First-principles data

r2SCAN+rVV10 with HSE06 band edges run on AgCuZnSnSe4 (I-4), Zn vacancy (remark: further charges may be stable) finished: (1-/2-) CTL above the VBM = 0.27 eV, (1-/2-) CTL below the CBM = 0.52 eV
HSE06 hybrid DFT run on AlVO4 (P-1), N on O's site, site 2i at 0.16 0.37 0.67 finished: (0/1-) CTL above the VBM = 2.30 eV, (0/1-) CTL below the CBM = 2.42 eV
HSE06 hybrid DFT run on rhombohedral ZnGaAsS (R3m), Li replacing Zn finished: (0/1-) CTL above the VBM = 0.04 eV, (0/1-) CTL below the CBM = 1.87 eV
r2SCAN with HSE06 band edges run on orthorhombic Ra2B5O9I (Pnn2), O-on-I antisite, Wyckoff site 2a, x = 0, y = 0, z = 0.64 finished: (0/1-) CTL above the VBM = 1.40 eV, (0/1-) CTL below the CBM = 3.95 eV